{"compound": "Cu2MnGeO4", "space_group": "Pmn21, #31", "method": "r²SCAN+U", "magnetization M [μ_B/atom]": 0.00}